formula  space group  functional  volume of the conventional unit cell (Z = 4) [Å³]
Ir7Ta  #225  PBEsol  459.2